Simulation summary

NaLiMgO2 in P3m1, trigonal
functional: r2SCAN
density ρ: 2.64 g cm⁻³
energy relative to competing phases: 37 meV per atom
atomization energy per atom: 4.16 eV atom⁻¹

Tl2BrF in R-3m
functional: rev-vdW-DF2
density ρ: 7.49 g cm⁻³
energy relative to competing phases: 35 meV per atom